DFT results

| Crystal | Symmetry | Method | Result |
|---|---|---|---|
| monoclinic OsSSb | P21/c | HSE | unit cell volume (Z = 4) 219.6 Å³ |
| orthorhombic BaLu2S4 | Pnma | r²SCAN | unit cell volume (28 atoms) 689.1 Å³ |
| trigonal CuGa2Pt2 | P-3m1 | GGA-PBEsol | unit cell volume (Z = 1) 78.10 Å³ |
| rock-salt gadolinium monobismuthide | - | GGA-PBEsol | unit cell volume 249.2 Å³; number of atoms in the cell 8 |
| monoclinic As31GdSe32Te16 | Cm | r2SCAN+rVV10 | unit cell volume (Z = 2) 4208 Å³; volume per atom 26.30 Å³ |
| trigonal BiI6KMg | P312 | optB88-vdW | unit cell volume (9 atoms) 373.9 Å³; volume per atom 41.55 Å³ |
| monoclinic Co2IrNi4PtSi8 | Cm | PW91 | unit cell volume (Z = 2) 415.3 Å³ |
| orthorhombic Ag2Ca3Mg9 | Immm | r²SCAN | unit cell volume 706.7 Å³; number of formula units Z 2 |
| tetragonal CdNa2Se4Sn | I-42m | HSE | unit cell volume 411.4 Å³; number of atoms in the cell 16; volume per atom 25.71 Å³ |
| trigonal Ge9Si7 | P3m1 | r²SCAN | unit cell volume 344.1 Å³; number of atoms in the cell 16; volume per atom 21.50 Å³ |
| orthorhombic Ag10Au2GaIn3 | Pmmm | r²SCAN | unit cell volume 288.8 Å³; number of atoms in the cell 16 |
| monoclinic MgSe4SiTl2 | C2 | r2SCAN+rVV10 | unit cell volume (Z = 2) 455.2 Å³ |
| rhombohedral Co5Pd3 | R3m | MACE-MPA-0 (machine-learned potential) | unit cell volume (hexagonal axes) 308.4 Å³; number of atoms in the cell 24 |
| rhombohedral AsBTe3 | R3c | r2SCAN+rVV10 | unit cell volume (hexagonal axes) 924.9 Å³; number of formula units Z 6 |
| hexagonal CuInSn2 | P-6m2 | GGA-PBEsol | unit cell volume 184.9 Å³; number of formula units Z 2 |
| rhombohedral NdSSbTh | R3m | r²SCAN | unit cell volume (hexagonal axes) 334.9 Å³; number of atoms in the cell 12 |
| cubic Mo7Tc | Im-3m | r²SCAN | unit cell volume (Z = 2) 247.4 Å³ |
| Cu5In | Pmm2 | LDA | unit cell volume 151.9 Å³; number of formula units Z 2; volume per atom 12.66 Å³ |
| rhombohedral bismuth(III) bromide | R-3 | r2SCAN+D3(BJ) | unit cell volume (hexagonal axes, 24 atoms) 854.2 Å³ |
| orthorhombic Ca2CuLiP2 | Pnma | r²SCAN | unit cell volume 451.0 Å³; number of atoms in the cell 24 |
| trigonal KSTl | P3m1 | PET-OMat-S (machine-learned potential) | unit cell volume (3 atoms) 101.8 Å³; volume per atom 33.95 Å³ |
| CaMg4Ge3 | P4/mmm | r²SCAN | unit cell volume 174.5 Å³; number of formula units Z 1; volume per atom 21.81 Å³ |
| trigonal In4SSeTe2 | P3m1 | LDA | unit cell volume 242.9 Å³; number of atoms in the cell 8 |
| LiLa2HO3 | Immm | r²SCAN | unit cell volume (14 atoms) 173.7 Å³ |